Calculations on ZnAu2Al (space group P63/mmc) with PET-OMat-S (machine-learned potential) (remark: without LO-TO splitting) yield a highest Γ-point phonon frequency of 277 cm-1.
With r2SCAN+rVV10, we obtain for Ir(111) deposited on Ca-terminated CaSnO3(010) a film–substrate separation of 2.35 Å.
With r2SCAN, we obtain for SnGa2Ir2RhY3 (space group Amm2, no. 38) an imaginary part of the dielectric constant due to interband transitions at 3 eV of 15 and an imaginary part of the dielectric constant due to interband transitions at 5 eV of 8.5.
With DD-RSH-CAM, we obtain for a N-for-O substitution in HfBaSi3O9 (space group P-6c2, no. 188) (Wyckoff position 6k (0.42, 0.28, 0.25)) a (−/0) defect level above the top of the valence band of 4.40 eV and a (−/0) defect level below the bottom of the conduction band of 4.43 eV.
With r2SCAN, we obtain for NaRbO(100) surface (space group P4/nmm, no. 129) (terminated by a half-occupied layer of NaRbO over NaRbO, from the bulk band edges) a surface ionization energy of 2.32 eV.
With r2SCAN+rVV10, we obtain for BiHgAs (space group P3m1, no. 156) (remark: metallic, and in good metals electrons carry most of the heat) a bulk/shear modulus ratio of 2.11, a longitudinal acoustic velocity of 2.22 km s⁻¹, a shear-wave speed cs of 1.20 km s⁻¹, a Debye velocity of 1.34 km s⁻¹, a Debye temperature of 132 K and a minimum lattice thermal conductivity κ_min of 0.28 W/m·K.
Calculations on the N-Ta pair (N_O–Ta_Hf) in monoclinic HfO2 (space group P2_1/c, no. 14) with PBE0 (remark: the host may rearrange around N_O–Ta_Hf(+5)) yield a binding energy Eb (N_O•••• + Ta_Hf• -> (N_O–Ta_Hf)•••••, positive if bound) of -1.04 eV.
Calculations on TiTa2O6 (space group P4_2/mnm, no. 136) with HSE06 yield an electronic DOS in a window of about ±0.4 eV centered on the Fermi energy of 0.206 states/eV per atom, a spin polarization near the Fermi level of 59.24 % and a largest on-site spin moment of 0.945 μB.
With HSE06 + spin-orbit coupling, we obtain for ordered CdTe0.25Se0.75 (space group Pmm2, no. 25) a Seebeck coefficient S of the undoped material at 600 K of -667 μV/K and a Seebeck coefficient S of the undoped material at 900 K of -457 μV/K.
Calculations on La2Pt2O5 (space group P42/m) with r2SCAN yield a gravimetric heat capacity at constant volume (298 K) of 0.243 J g⁻¹ K⁻¹.
Calculations on electrons in WLa6O12 (space group R-3, no. 148) with r2SCAN + spin-orbit coupling (remark: The electrons are so heavy that they may hop rather than move in bands, which the calculation assumes) yield a largest ratio of power factor to scattering time at 300 K of 3.0 ×10¹⁰ W/(m K² s), a largest ratio of power factor to scattering time at 600 K of 2.0 ×10¹⁰ W/(m K² s) and a largest ratio of power factor to scattering time at 900 K of 1.5 ×10¹⁰ W/(m K² s).
Calculations on AuCuSi2 (space group P2/m, no. 10) with r2SCAN yield an unscreened intraband plasma energy of 4.66 eV, a minimum unscreened ħω_p over polarizations of 3.72 eV, a lowest plasmon frequency of 16.52 eV, a solar absorptance of an opaque sample of 51 %, a visible transmittance T_vis at a film thickness of 10 nm of 30 % and a spectral width of the hyperbolic regime of 0.00 eV.
With r2SCAN+rVV10, we obtain for Ia-3 Dy2O3(110) on F-43m BN(110) an ideal work of separation of 1.84 J m-2, a shortest film–substrate distance of 1.48 Å and a dipole potential step across the interface of -3.03 eV.
With HSE06, we obtain for Ga5Er3O12 garnet (remark: 4f levels left out) a calculated electronic band gap of 5.32 eV.
Calculations on ordered Cd0.5Hg0.5S (space group P-4m2, no. 115) with HSE06 yield a lowest optical phonon frequency at Γ (imaginary shown as negative) of 27.80 cm-1.
Calculations on Li4Si3(BF4)4F12 (space group R3) with r2SCAN yield a mean atomic volume of 14.8 Å^3/atom.
Calculations on Li3Ce3USe8 (space group R-3m) with r2SCAN+rVV10 yield an E_hull of 48 meV per atom, an E_coh per atom of 4.85 eV per atom and a density of 5.49 g/cc.
Calculations on SnCdCu2Se4 (space group Ama2, no. 40) with r2SCAN yield an electronic DOS in a window of about ±0.4 eV centered on the Fermi energy of 0.327 states/eV per atom and an energy relative to the I-4 ordering of 67.86 meV per atom.
Calculations on Bi2OS2(001) on ε-GaSe(0001) with r2SCAN+rVV10 yield an ideal work of separation of 0.26 J m-2, a shortest film–substrate distance of 3.63 Å and a dipole potential step across the interface of 0.07 eV.
Calculations on CuV2S4 (space group F-43m) with r2SCAN + spin-orbit coupling yield an orbital moment of V for a-axis magnetisation of -0.022 μB.
With r2SCAN+rVV10, we obtain for a-B68H32 (ρ = 1.469 g/cm³) (remark: a learned potential made the glass) a harmonic specific heat at 100 K of 0.221 J g⁻¹ K⁻¹, a harmonic specific heat at 150 K of 0.459 J g⁻¹ K⁻¹, a harmonic specific heat at 200 K of 0.754 J g⁻¹ K⁻¹, a harmonic specific heat at 250 K of 1.06 J g⁻¹ K⁻¹, a harmonic specific heat at 300 K of 1.34 J g⁻¹ K⁻¹ and a harmonic specific heat at 400 K of 1.79 J g⁻¹ K⁻¹.
With r2SCAN, we obtain for KLiSiAs2 (space group C2/m) an electric field gradient Vzz at K of 1.07 ×10²¹ V/m², a η of the EFG at K of 0.88, an abs(CQ) for K of 1.55 MHz, a maximum potassium nuclear quadrupole resonance (NQR) frequency of 0.872 MHz, an electric field gradient Vzz at Li of -0.086 ×10²¹ V/m² and a η of the EFG at Li of 0.21.
With r2SCAN + spin-orbit coupling, we obtain for electrons in SbO5P (space group C2/c, no. 15) a largest ratio of power factor to scattering time at 300 K of 3.3 ×10¹⁰ W/(m K² s), a largest ratio of power factor to scattering time at 600 K of 8.9 ×10¹⁰ W/(m K² s) and a largest ratio of power factor to scattering time at 900 K of 16 ×10¹⁰ W/(m K² s).
Calculations on SnPuO (space group P4/nmm, no. 129) with r2SCAN yield a Sn atomic magnetic moment μ(Sn) of -0.07 μB and an O atomic magnetic moment μ(O) of -0.06 μB.
Calculations on Mg2La/AlN(000-1) with r2SCAN yield an interfacial energy of 0.66 J m-2.
With PBEsol, we obtain for Au3CoZr2 (space group P4mm, no. 99) an electronic DOS in a window of about ±0.2 eV centered on the Fermi energy of 0.551 states/eV per atom, a spin polarization near the Fermi level of -11.24 % and a largest on-site spin moment of 0.863 μB.
With vdW-DF3-opt2, we obtain for Sn2NaAs2 (space group R-3m, no. 166) a density of 5.24 g/cc, a decomposition energy (negative if stable) of -25 meV per atom and a DOS at EF of 0.34 per eV per atom.
With MACE-MPA-0 (machine-learned potential), we obtain for MgPt6Ga (space group P4/mmm) a single-crystal elastic constant C44 of 91.38 GPa, a Poisson's ratio from the Hill-averaged bulk and shear moduli of 0.346, a longitudinal sound speed in the polycrystalline material of 4.022 km s⁻¹, a polycrystalline transverse sound velocity of 1.953 km s⁻¹ and an elastic-constant Debye temperature TD of 262.6 K.
With Boltzmann equation in r2SCAN, we obtain for Al2MgSiN4 (space group I-42m, no. 121) a coherence fraction κC/(κP + κC) at 300 K from r2SCAN BTE calculations of 0.15 %, a max-to-min anisotropy ratio of the phonon thermal conductivity at 300 K from r²SCAN BTE calculations of 1.06, a worst-direction phonon thermal conductivity kph at 300 K (Boltzmann transport, r2SCAN) of 118.72 W/m·K, an average frequency-normalised phonon linewidth at 300 K (Boltzmann transport, r2SCAN) of 0.23 % and a Tr(κL)/3 (r2SCAN, T = 300 K) of 123.3 W/m·K.
Calculations on LiBiZnO6S (space group Pnma, no. 62) with PBEsol yield a heat of formation of -1.58 eV per atom.
Calculations on Ru2Si/ZnSe(110) with r2SCAN yield an interfacial energy of 1.02 J m-2.
Calculations on GaMgLaTe4 (space group Ama2, no. 40) with r2SCAN+rVV10 yield a calculated electronic band gap of 1.36 eV.